- PbGeSi2O8 (space group Immm): GGA-PBEsol zero-frequency electronic refractive index (directional average) 2.149